Crystal	Symmetry	Case	Functional	Result
AgInSnS₄	Imma	n-type carriers	HSE06 with spin–orbit coupling	highest power factor over relaxation time (with a coefficient of at least 100 microvolt per K, 300 K) 1.7 ×10¹⁰ W/(m K² s); highest power factor over relaxation time (with a coefficient of at least 100 microvolt per K, 600 K) 5.0 ×10¹⁰ W/(m K² s); highest power factor over relaxation time (with a coefficient of at least 100 microvolt per K, 900 K) 17 ×10¹⁰ W/(m K² s)
FeCo₃Ni₈	P-31m	-	r2SCAN meta-GGA	elastic constant (C11) 368 GPa; elastic constant (C12) 176 GPa; elastic constant (C13) 118 GPa; elastic constant (C33) 406 GPa; elastic constant (C44) 79.0 GPa; elastic constant (C15) -4.4 GPa
C₁₀H₃₂CuN₂O₁₄P₄	P-1	-	r²SCAN+rVV10	site moments (Cu) 0.74 μB
Y₂CrN₄	P2₁/m	-	r2SCAN meta-GGA	electrons per atom (filled shells, Y 4d) 1.3; band centre from the valence band top (filled shells, Y 4d) -2.63 eV; electrons per atom (filled shells, Cr 3d) 4.2; band centre from the valence band top (filled shells, Cr 3d) -3.72 eV; electrons per atom (filled shells, N 2p) 4.0; band centre from the valence band top (filled shells, N 2p) -2.49 eV
Ta2AsPO10	P-4m2	-	SevenNet-0 (machine-learned potential)	shear modulus (Hill average) 60.49 GPa; Young's modulus (Hill average) 156.4 GPa; highest zone-centre vibration of the computed cell 1048 cm⁻¹; Poisson's ratio (Hill average) 0.293; longitudinal speed of sound in a polycrystal 5.953 km/s; transverse speed of sound in a polycrystal 3.221 km/s
Y₂NiSi₃	P6/mmm	-	r2SCAN meta-GGA	interband ε2 (3 eV) 14; interband ε2 (5 eV) 10
B₂PSb	R3m	-	r2SCAN meta-GGA	lattice constant a 3.474 Å; lattice constant c 34.07 Å; density 4.878 g/cm³; mean distance to the nearest neighbour 2.052 Å; shortest distance from Sb to its first shell of neighbours 2.174 Å; longest distance from Sb to its first shell of neighbours 2.293 Å
In₂Te₂Se	I4₁md	-	r²SCAN and r²SCAN+rVV10	electronic permittivity 6.02; ionic permittivity 2.82; refractive index 2.45; birefringence 0.097; reflectance below the gap 0.177; electronic polarisability 29.9 Å³ per formula unit
Ag4OF2	I4/mmm	-	HSE06 hybrid DFT	calculated least direct gap 2.26 eV; calculated band gap with spin-orbit coupling 0.57 eV; calculated least direct gap with spin-orbit coupling 2.23 eV
PdIrO₄	I4₁md	-	r2SCAN meta-GGA	log moment slope with log volume 3.02; hydrostatic bulk modulus 236 GPa
Mn₄SiO₄(TeO₃)Cl₂	P2₁/m	-	r²SCAN+U+rVV10	mean Bader basin volume (Mn) 10.7 Å³; mean Bader basin volume (Si) 2.8 Å³; mean Bader basin volume (O) 13.9 Å³; mean Bader basin volume (Te) 19.9 Å³; mean Bader basin volume (Cl) 28.4 Å³
tetragonal CuCr₂O₄	I4₁/amd	300 K	r²SCAN+U	cubic forces at classical thermal displacements percent of harmonic 15; four phonon percent of heat carrying phonons scattering 12; tunnelling percent of conductivity 8